DFT results

We ran rev-vdW-DF2 on RhCoIr2Ba2B4 [C222, no. 21] and found that its cell volume (Z = 2) is 336.8 Å³ and its volume per atom is 16.84 Å³.
We ran r2SCAN meta-GGA on BaP2N4 [Ama2, no. 40] and found that its unit-cell volume (28 atoms) is 366.8 Å³.
We ran HISS on AuSrSb [P-6m2, no. 187] and found that its volume of the unit cell (9 atoms) is 254.3 Å³.
We ran r2SCAN meta-GGA on MoThCs2O6 [Fm-3m, no. 225] and found that its unit cell volume is 640.4 Å³, its number of atoms in the cell is 40 and its volume per atom is 16.01 Å³.